[r2SCAN] SrAg2GeSe2S2 (space group #5): largest squared electromechanical coupling factor for thickness-shear vibration = 3.6 %, largest thin-film piezoelectric coefficient e31,f = 0.47 C/m2, energy-harvesting figure of merit FOM_max = 1.5 GPa
[r2SCAN+rVV10] Ba6IrP2Br3 (space group #12), at 600 K: κL along a = 0.85 W/mK, lattice thermal conductivity along [010] = 0.77 W/mK, LTC along the c-axis = 0.57 W/mK
[r2SCAN+U] CaY3Mn4O12 (space group #6), at 300 K: median MFP of heat-carrying phonons = 25 nm, median heat-carrier speed = 3.5 km s⁻¹, median phonon scattering time for heat-carrying modes = 6.4 ps
[r2SCAN+U+rVV10] C8H16Mn3N6O16 (space group P-1): elastic constant C24 = -1.3 GPa, elastic constant C25 = 0.7 GPa, elastic constant C26 = -10.2 GPa, elastic constant C34 = -16.1 GPa, elastic constant C35 = -3.1 GPa, elastic constant C36 = -8.5 GPa